DFT results

[r2SCAN+rVV10] LiSn4Se5 (No. 87): magnetic moment = 0.00 μB per formula unit
[r2SCAN+rVV10] Pd3Te2 (No. 34): magnetic moment = 0.00 μB per formula unit